Simulation summary

| Formula | Space group | System | Method | Energy of the highest-frequency phonon mode [meV] |
|---|---|---|---|---|
| SnBa | Cmcm, no. 63 | - | r²SCAN | 18 |
| Ni3Ge2 | Pmma | - | r²SCAN | 44 |
| CuNiHfSi2 | I-4m2, no. 119 | - | PBEsol + spin-orbit coupling | 66 |
| wurtzite gallium nitride | - | electron carriers | PBEsol on HSE06 bands | 92 |